Computed values

PdKCsCl4 in Pmmm
functional: TM
unit cell volume: 223.4 Å³
number of atoms in the cell: 7